Calculated properties

Al2NiLi (Fm-3m) by r2SCAN -> minimum over directions of the r2SCAN phonon-limited resistivity ρ at 300 K 4.91 μΩ·cm, ratio of the largest to the smallest principal resistivity calculated with r2SCAN 1.00, ρ_ph(77 K) from Ziman's formula with r2SCAN 0.43 μΩ·cm, r2SCAN phonon-limited TCR at 300 K 0.414 % per K, electron transport lifetime τ_tr at 300 K (Drude model, r2SCAN) 20.7 fs, ħω_p (r²SCAN) 6.94 eV
GaSc4S3 (I4/mmm) by r2SCAN -> minimum over directions of the r2SCAN phonon-limited resistivity ρ at 300 K 23.12 μΩ·cm